{"compound": "tetragonal CaCu2P2 (calcium copper phosphide)", "space_group": "No. 139", "method": "r2SCAN + SOC", "remark": "The undoped crystal's own electrons and holes change the coefficient by 10 μV/K or more up to 10²¹ per cm³ at 300 K, up to 10²¹ at 600 K and up to 10²¹ at 900 K, and the second set's often at heavier doping and lower temperature too. Those values, of which some even have their sign reversed, hang on the overlap, and on giving electrons and holes the same relaxation time. r2SCAN can close a real gap", "undoped electrical conductivity over relaxation time along the a axis at 300 K [×10¹⁸ per Ω m s]": 160, "undoped electrical conductivity over relaxation time along the a axis at 600 K [×10¹⁸ per Ω m s]": 160, "undoped electrical conductivity over relaxation time along the a axis at 900 K [×10¹⁸ per Ω m s]": 170, "intrinsic c-axis conductivity normalised by the relaxation time τ at 300 K [×10¹⁸ per Ω m s]": 170, "intrinsic c-axis conductivity normalised by the relaxation time τ at 600 K [×10¹⁸ per Ω m s]": 190, "intrinsic c-axis conductivity normalised by the relaxation time τ at 900 K [×10¹⁸ per Ω m s]": 210}
{"compound": "triclinic intermetallic YAu8Al4", "space_group": "No. 2", "system": "Vac_Al (q = 0) defect, 26-atom simulation cell, with respect to the elemental phases", "method": "DFT (PBEsol)", "E_f [eV]": 1.33}
{"compound": "RbLiU2S5", "space_group": "I4/mcm", "method": "DFT (r2SCAN)", "V/N [Å³ per atom]": 23.2}
{"compound": "α-quartz SiO2", "space_group": "No. 154", "system": "Ga_Si defect", "method": "r2SCAN with HSE06 band edges", "remark": "further charges may be stable", "ZPL position for electron capture by a center of charge 0 [eV]": 5.19, "d_FC (electron capture, initial charge state 0) [eV]": 1.44, "mean phonon energy ħω for electron capture at q = 0 [meV]": 82, "lower limit of the Huang-Rhys parameter for electron capture at q = 0": 17.6, "classical barrier for nonradiative electron capture in the 0 charge state [eV]": 2.45, "PL peak position for radiative electron capture by the 0 charge state [eV]": 3.75}